First-principles data

r2SCAN+rVV10 run on monoclinic LaMg2I7 in C2/m (remark: or more) finished: electron mass in the heaviest direction = 50 mₑ